Q: What does r2SCAN+rVV10 give for Li2HgBr4 (Pmn21)?
A: The volume of the conventional unit cell is 391.9 Å³, the number of atoms in the cell is 14 and the volume per atom is 27.99 Å³.

Task: estimate the MACE-MPA-0 (machine-learned potential) result for ZrTa2Si3 (P-3m1).
Answer: unit cell volume 104.6 Å³, number of atoms in the cell 6 and volume per atom 17.43 Å³

Q: What does PET-OMAD-S (machine-learned potential) give for Pb2Zn2S3Se (R3m)?
A: The cell volume V (hexagonal axes, 24 atoms) is 630.9 Å³.

Task: estimate the vdW-DF-cx result for rock salt cesium hydride.
Answer: cell volume V (8 atoms) 249.0 Å³

Task: estimate the vdW-DF2 result for the yttrium aluminum nitride YAlN2 (P3m1).
Answer: volume of the unit cell 61.25 Å³ and number of atoms in the cell 4

Q: What does DFT-r2SCAN give for the Sc-Zr-Fe compound ScZr6Fe2 (C2/m)?
A: The volume of the unit cell (Z = 2) is 366.8 Å³ and the volume per atom is 20.38 Å³.

Task: estimate the DFT-r2SCAN result for the titanium tin antimonide TiSnSb (Fddd).
Answer: unit-cell volume 1052 Å³ and number of formula units Z 16

Q: What does r2SCAN+U give for SrLaFeWO6 (P21/m)?
A: The unit cell volume is 260.2 Å³, the number of formula units Z is 2 and the volume per atom is 13.01 Å³.

Task: estimate the r2SCAN+rVV10 result for the Fe-Pt-Ga compound Fe3Pt2Ga (Cmmm).
Answer: conventional cell volume 160.6 Å³ and number of formula units Z 2

Q: What does r2SCAN+rVV10 give for Cs5H3Br2 (C2/m)?
A: The unit cell volume (Z = 2) is 754.2 Å³ and the volume per atom is 37.71 Å³.

Q: What does DFT-r2SCAN give for FrRb2As (Cmcm)?
A: The conventional cell volume (16 atoms) is 654.4 Å³ and the volume per atom is 40.90 Å³.

Q: What does r2SCAN+rVV10 give for the thorium protactinium carbide ThPaC2 (R-3m)?
A: The volume of the unit cell (hexagonal axes, Z = 3) is 212.0 Å³ and the volume per atom is 17.67 Å³.

Task: estimate the SevenNet-l3i5 (machine-learned potential) result for CaCu (R-3m).
Answer: unit cell volume (hexagonal axes) 326.9 Å³, number of formula units Z 6 and volume per atom 27.24 Å³

Q: What does DFT-PBEsol give for CuAgCdGeSe2Te2 (P1)?
A: The cell volume V (8 atoms) is 213.1 Å³.

Q: What does DFT-r2SCAN give for Sc3CAs (Cmcm)?
A: The unit-cell volume is 346.2 Å³ and the number of formula units Z is 4.

Task: estimate the DFT-r2SCAN result for SnGe9 (R3m).
Answer: unit-cell volume (hexagonal axes) 721.3 Å³ and number of formula units Z 3

Q: What does r2SCAN+rVV10 give for InAlSnO4 (P21/m)?
A: The cell volume (Z = 4) is 363.2 Å³ and the volume per atom is 12.97 Å³.

Q: What does DFT-r2SCAN give for the Hf-V-Co compound HfV2Co (R-3m)?
A: The volume of the unit cell (hexagonal axes, Z = 12) is 705.6 Å³ and the volume per atom is 14.70 Å³.

Q: What does DFT-r2SCAN give for MgCN2 (R-3m)?
A: The cell volume (hexagonal axes) is 130.3 Å³, the number of atoms in the cell is 12 and the volume per atom is 10.86 Å³.

Q: What does GFN1-xTB (tight binding) give for NbW3S7Te (P3m1)?
A: The unit cell volume (12 atoms) is 205.1 Å³.

Task: estimate the PET-OMat-S (machine-learned potential) result for the scandium copper selenide ScCuSe2 (Pnma).
Answer: unit-cell volume 336.3 Å³ and number of atoms in the cell 16

Task: estimate the rMS-RPBEl result for ScGe2NbO8 (I-4).
Answer: volume of the unit cell (24 atoms) 246.8 Å³

Task: estimate the DFT-HSE06 result for the Sr-Pd-Cd compound SrPdCd4 (P-6m2).
Answer: cell volume 143.9 Å³ and number of atoms in the cell 6

Q: What does DFT-PBEsol give for Sc2O2Te (P-3m1)?
A: The unit-cell volume is 77.30 Å³ and the number of formula units Z is 1.

Q: What does DFT-PBEsol give for B2PN (P-4m2)?
A: The unit cell volume (4 atoms) is 34.43 Å³ and the volume per atom is 8.608 Å³.

Q: What does DFT-HSE06 give for the zirconium gallium silicide ZrGa2Si (P4/mmm)?
A: The unit cell volume (Z = 1) is 66.85 Å³.

Q: What does DFT-PBEsol give for BiSe (P63/mmc)?
A: The volume of the conventional unit cell (4 atoms) is 106.6 Å³.

Q: What does SG4 give for Sc2HfIr3 (P2/m)?
A: The conventional cell volume is 99.31 Å³ and the number of atoms in the cell is 6.

Task: estimate the GFN1-xTB (tight binding) result for TiSi7C8 (P3m1).
Answer: unit-cell volume 180.5 Å³ and number of formula units Z 1

Task: estimate the DFT-PBEsol result for the Nb-W-Al compound NbWAl10 (R-3).
Answer: cell volume (hexagonal axes) 560.9 Å³ and number of formula units Z 3

Q: What does DFT-r2SCAN give for ordered PbS0.5Se0.5 (P4/nmm)?
A: The unit cell volume (8 atoms) is 224.8 Å³ and the volume per atom is 28.10 Å³.

Q: What does DFT-PBE give for thiospinel Ni2CoS4 (Fd-3m)?
A: The unit-cell volume is 827.7 Å³, the number of formula units Z is 8 and the volume per atom is 14.78 Å³.